Computed values

cubic W3Zn intermetallic [Pm-3n] by r2SCAN meta-GGA → unit-cell volume (8 atoms) 121.5 Å³
orthorhombic BaPtInSn2 intermetallic [Imm2] by DFT (PBEsol) → unit-cell volume 263.6 Å³, number of atoms in the cell 10
orthorhombic CdPb3S2Se2 [Pmm2] by DFT (PBEsol) → unit-cell volume (8 atoms) 204.1 Å³
hexagonal Pt2Te (platinum telluride) [P63/mmc] by r2SCAN meta-GGA → unit-cell volume (6 atoms) 117.4 Å³, volume per atom 19.57 Å³
tetragonal Lu2SeS [P4/mmm] by r2SCAN meta-GGA → unit-cell volume 82.67 Å³, number of formula units Z 1
monoclinic Cs4H4TeSSe2 [Cm] by SevenNet-0+D3(BJ) (machine-learned potential) → unit-cell volume (Z = 2) 772.2 Å³, volume per atom 32.17 Å³
hexagonal silicon ditelluride (SiTe2) [P63/mmc] by BEEF-vdW → unit-cell volume 163.7 Å³, number of atoms in the cell 6
sulvanite-type copper tantalum sulfide [P-43m] by DFT (PBE) → unit-cell volume (Z = 1) 171.8 Å³
monoclinic YAuZn3 intermetallic [P21/m] by r2SCAN meta-GGA → unit-cell volume (Z = 2) 179.0 Å³, volume per atom 17.90 Å³
monoclinic Sn3Si (tin silicide) [P21/c] by r2SCAN meta-GGA → unit-cell volume (64 atoms) 2024 Å³, volume per atom 31.62 Å³
rhombohedral ZnSc2O (zinc scandium oxide) [R3m] by HSE06 hybrid DFT → unit-cell volume (hexagonal axes) 186.9 Å³, number of formula units Z 3, volume per atom 15.58 Å³
cubic CsLi3Ta4O12 (cesium lithium tantalum oxide) [Im-3] by vdW-DF-cx → unit-cell volume 462.3 Å³, number of formula units Z 2, volume per atom 11.56 Å³
tetragonal InGaN2 (indium gallium nitride) [P-4m2] by DFT (PBEsol) → unit-cell volume 53.26 Å³, number of formula units Z 1
monoclinic Pr2CuFeO6 (praseodymium copper iron oxide) [P21/c] by r2SCAN+U → unit-cell volume 234.6 Å³, number of formula units Z 2, volume per atom 11.73 Å³
trigonal Co2Cu intermetallic [P-3m1] by r2SCAN meta-GGA → unit-cell volume (6 atoms) 65.94 Å³, volume per atom 10.99 Å³
tetragonal CaY2Pt3 intermetallic [P4/mmm] by PET-OMat-S (machine-learned potential) → unit-cell volume (Z = 1) 129.7 Å³
monoclinic BaSr2CaS4 (barium strontium calcium sulfide) [P2/m] by r2SCAN meta-GGA → unit-cell volume 223.6 Å³, number of atoms in the cell 8, volume per atom 27.95 Å³
MgCu2-type NdPt2 by optB88-vdW → unit-cell volume (Z = 8) 475.7 Å³
orthorhombic Ta3Pd intermetallic [Cmmm] by r2SCAN meta-GGA → unit-cell volume (8 atoms) 136.7 Å³
Sb [Pm-3m] by PBE+D3(BJ) → unit-cell volume 29.31 Å³, number of atoms in the cell 1
triclinic C10H12P2O4 [P-1] by r2SCAN+D3(BJ) → unit-cell volume 292.6 Å³, number of atoms in the cell 28, volume per atom 10.45 Å³
tetragonal Li2CaOS [P4/mmm] by HSE06 hybrid DFT → unit-cell volume (5 atoms) 72.41 Å³
trigonal Zn4S3Se [P3m1] by SevenNet-l3i5 (machine-learned potential) → unit-cell volume 169.0 Å³, number of formula units Z 1
CaF2 [Fm-3m] by DFT (PBE) → unit-cell volume 167.4 Å³, number of formula units Z 4, volume per atom 13.95 Å³